Simulation summary

formula & symmetry & functional & volume of the unit cell [Å³] & number of atoms in the cell \\
\hline
ThPO4F & P21/c, No. 14 & DFT-r2SCAN & 368.5 & 28 \\